First-principles data

formula  space group  theory  result
Co9Hf2Sc  R-3m, #166  r²SCAN  product of resistivity and electron mean free path along the least favourable axis 19.8 ×10⁻¹⁶ Ω m²; transport spin polarisation 57 %
V6W3Ru  P21/m  r²SCAN  product of resistivity and electron mean free path along the least favourable axis 11.0 ×10⁻¹⁶ Ω m²
WNi6Al  P4/mmm  r²SCAN  product of resistivity and electron mean free path along the least favourable axis 31.6 ×10⁻¹⁶ Ω m²
AgSb  C2/m, #12  r²SCAN  product of resistivity and electron mean free path along the least favourable axis 25.4 ×10⁻¹⁶ Ω m²
InMg2Ca6  P-3m1, #164  r²SCAN  product of resistivity and electron mean free path along the least favourable axis 21.0 ×10⁻¹⁶ Ω m²
ScY3CSb2  Immm, #71  r²SCAN  product of resistivity and electron mean free path along the least favourable axis 28.6 ×10⁻¹⁶ Ω m²; transport spin polarisation 32 %
Co7Ti2  Fmmm, #69  r²SCAN  product of resistivity and electron mean free path along the least favourable axis 23.2 ×10⁻¹⁶ Ω m²; transport spin polarisation 37 %
Al2NbZr3  P-3m1, #164  r²SCAN  product of resistivity and electron mean free path along the least favourable axis 22.8 ×10⁻¹⁶ Ω m²
La2Rh5InSi2  P4/mbm  r²SCAN  product of resistivity and electron mean free path along the least favourable axis 56.5 ×10⁻¹⁶ Ω m²
SnMg4  Imma, #74  r²SCAN  product of resistivity and electron mean free path along the least favourable axis 18.9 ×10⁻¹⁶ Ω m²
LaZn3Ga2  C2/m  r²SCAN  product of resistivity and electron mean free path along the least favourable axis 31.3 ×10⁻¹⁶ Ω m²
Ga2CuPd  P4/mmm, #123  r²SCAN  product of resistivity and electron mean free path along the least favourable axis 10.5 ×10⁻¹⁶ Ω m²
BiCuIrO5  P-1  r²SCAN+U  product of resistivity and electron mean free path along the least favourable axis 66.9 ×10⁻¹⁶ Ω m²
ScPdAg  Cmcm  r²SCAN  product of resistivity and electron mean free path along the least favourable axis 47.2 ×10⁻¹⁶ Ω m²
MgSc3S4  I4/mmm  r²SCAN  product of resistivity and electron mean free path along the least favourable axis 45.3 ×10⁻¹⁶ Ω m²
GaPt6Ni5  Cmmm, #65  r²SCAN  product of resistivity and electron mean free path along the least favourable axis 11.1 ×10⁻¹⁶ Ω m²; transport spin polarisation 55 %
TiLa2N3  C2/c, #15  r²SCAN  product of resistivity and electron mean free path along the least favourable axis 56.1 ×10⁻¹⁶ Ω m²
Cu4Ca2GeP3  P-4m2, #115  r²SCAN  product of resistivity and electron mean free path along the least favourable axis 58.8 ×10⁻¹⁶ Ω m²
KGaSnTe3  Cmcm  r²SCAN+rVV10  product of resistivity and electron mean free path along the least favourable axis 990 ×10⁻¹⁶ Ω m²
FeTi2Hf8Sb5  I422, #97  r²SCAN  product of resistivity and electron mean free path along the least favourable axis 44.1 ×10⁻¹⁶ Ω m²; transport spin polarisation -6 %
BiSn4  P21/c, #14  r²SCAN+rVV10  product of resistivity and electron mean free path along the least favourable axis 12.6 ×10⁻¹⁶ Ω m²
Ga2MgLa4  R-3m, #166  r²SCAN  product of resistivity and electron mean free path along the least favourable axis 23.3 ×10⁻¹⁶ Ω m²
Zn3Hf  P63/mmc, #194  r²SCAN  product of resistivity and electron mean free path along the least favourable axis 14.0 ×10⁻¹⁶ Ω m²
In6PdSb2  P-62m, #189  r²SCAN+rVV10  product of resistivity and electron mean free path along the least favourable axis 18.3 ×10⁻¹⁶ Ω m²
MgLa2Si2  P4/mbm, #127  r²SCAN  product of resistivity and electron mean free path along the least favourable axis 37.8 ×10⁻¹⁶ Ω m²
ZrLa2CaAs4  P2/m, #10  r²SCAN+rVV10  product of resistivity and electron mean free path along the least favourable axis 101 ×10⁻¹⁶ Ω m²
SnGa4Ag3Ca2  P-4m2, #115  r²SCAN  product of resistivity and electron mean free path along the least favourable axis 21.2 ×10⁻¹⁶ Ω m²
SnNi2Se3  R-3m, #166  r²SCAN+rVV10  product of resistivity and electron mean free path along the least favourable axis 20.3 ×10⁻¹⁶ Ω m²
Ta2TiC2  C2/c, #15  r²SCAN  product of resistivity and electron mean free path along the least favourable axis 20.5 ×10⁻¹⁶ Ω m²
Ca3Cu2Zn7  R-3m  r²SCAN  product of resistivity and electron mean free path along the least favourable axis 14.1 ×10⁻¹⁶ Ω m²
Ga3ZnPt4Sr2  P-4m2, #115  r²SCAN  product of resistivity and electron mean free path along the least favourable axis 26.3 ×10⁻¹⁶ Ω m²
ScNiP2  P4/nmm  r²SCAN  product of resistivity and electron mean free path along the least favourable axis 48.2 ×10⁻¹⁶ Ω m²